DFT results

At the DFT (r2SCAN) level, Fr2KGa9 (I-4m2) shows a nearest neighbours (Ga–Ga) of 2.46 Å, a nearest neighbours (K–Ga) of 3.62 Å and a nearest neighbours (Fr–K) of 3.72 Å.

According to r2SCAN+rVV10, C5H5AuClOP (Fdd2) has a nearest neighbours (H–O) of 0.98 Å, a nearest neighbours (H–C) of 1.08 Å, a nearest neighbours (C–O) of 1.34 Å, a nearest neighbours (C–P) of 1.71 Å, a nearest neighbours (H–Cl) of 2.14 Å and a nearest neighbours (Au–P) of 2.21 Å.

At the DFT (r2SCAN) level, La3NiGa5 (P-62m) shows a nearest neighbours (Ni–Ga) of 2.75 Å, a nearest neighbours (Ga–Ga) of 2.82 Å and a nearest neighbours (La–Ni) of 2.87 Å.

According to DFT (r2SCAN), YAuOS (P222_1) has a nearest neighbours (Y–O) of 2.25 Å and a nearest neighbours (Au–S) of 2.30 Å.

At the DFT (r2SCAN) level, NaIO2F2 (Cmcm) shows a nearest neighbours (I–O) of 1.78 Å, a nearest neighbours (I–F) of 2.04 Å and a nearest neighbours (Na–O) of 2.31 Å.

According to r2SCAN+rVV10, LaCu2Sb2O4S2 (I4/mmm) has a nearest neighbours (Sb–O) of 2.16 Å, a nearest neighbours (Cu–S) of 2.34 Å and a nearest neighbours (La–O) of 2.47 Å.

According to DFT (r2SCAN), Ca2MnIr3 (R-3m) has a nearest neighbours (Mn–Ir) of 2.61 Å and a nearest neighbours (Ca–Ir) of 3.06 Å.

According to r2SCAN+rVV10, C11H10Cl2N4OZn (Fdd2) has a nearest neighbours (Zn–Cl) of 2.22 Å.

According to DFT (r2SCAN), La3Ag2Al (P4/mmm) has a nearest neighbours (La–Al) of 3.29 Å and a nearest neighbours (La–Ag) of 3.30 Å.

According to r2SCAN+rVV10, CrMoSe4 (P-6m2) has a nearest neighbours (Cr–Se) of 2.47 Å and a nearest neighbours (Mo–Se) of 2.53 Å.

According to DFT (r2SCAN), CsRb3Os2O8 (P-3m1) has a nearest neighbours (Os–O) of 1.77 Å, a nearest neighbours (Rb–O) of 2.63 Å and a nearest neighbours (Cs–O) of 2.90 Å.

At the DFT (r2SCAN) level, YMnFeSi2 (I-4m2) shows a nearest neighbours (Fe–Si) of 2.40 Å, a nearest neighbours (Mn–Si) of 2.40 Å and a nearest neighbours (Y–Si) of 3.02 Å.

According to DFT (r2SCAN), Sr3Pt (P6_322) has a nearest neighbours (Sr–Pt) of 3.01 Å.

At the r2SCAN+rVV10 level, TlPSe2S (Immm) shows a nearest neighbours (P–Se) of 2.13 Å, a nearest neighbours (P–S) of 2.14 Å and a nearest neighbours (Tl–Se) of 3.42 Å.

At the DFT (r2SCAN) level, Pa2ScB6C3 (P6/mmm) shows a nearest neighbours (B–C) of 1.50 Å, a nearest neighbours (Sc–B) of 2.47 Å and a nearest neighbours (Pa–C) of 2.56 Å.

According to DFT (r2SCAN), Ca3In2Ga4 (C2/m) has a nearest neighbours (Ga–Ga) of 2.56 Å, a nearest neighbours (In–Ga) of 2.70 Å and a nearest neighbours (Ca–Ga) of 3.02 Å.

At the r2SCAN+rVV10 level, Zr(HPO3)2 (P-3) shows a nearest neighbours (H–P) of 1.39 Å, a nearest neighbours (P–O) of 1.52 Å and a nearest neighbours (Zr–O) of 2.07 Å.

According to r2SCAN+U, BaSr6Bi3Fe3O16 (I4mm) has a nearest neighbours (Fe–O) of 1.91 Å, a nearest neighbours (Bi–O) of 2.00 Å, a nearest neighbours (Sr–O) of 2.49 Å and a nearest neighbours (Ba–O) of 2.62 Å.

At the DFT (r2SCAN) level, Ba2PdAg (P2_1/m) shows a nearest neighbours (Pd–Ag) of 2.92 Å and a nearest neighbours (Ba–Pd) of 3.36 Å.

At the DFT (r2SCAN) level, KBi2CuS4 (Cmc2_1) shows a nearest neighbours (Cu–S) of 2.30 Å, a nearest neighbours (Bi–S) of 2.65 Å and a nearest neighbours (K–S) of 3.23 Å.

According to r2SCAN+U, Ca2CuRh3O8 (Cm) has a nearest neighbours (Cu–O) of 1.89 Å, a nearest neighbours (Rh–O) of 1.99 Å and a nearest neighbours (Ca–O) of 2.21 Å.

According to DFT (r2SCAN), Y5Zn (C2/m) has a nearest neighbours (Y–Zn) of 3.02 Å and a nearest neighbours (Y–Y) of 3.39 Å.

At the DFT (r2SCAN) level, Cs2NbF6 (C2/m) shows a nearest neighbours (Nb–F) of 1.95 Å and a nearest neighbours (Cs–F) of 3.12 Å.

According to DFT (r2SCAN), Eu2RhSbO7 (Imma) has a nearest neighbours (Sb–O) of 1.98 Å, a nearest neighbours (Rh–O) of 2.01 Å and a nearest neighbours (Eu–O) of 2.23 Å.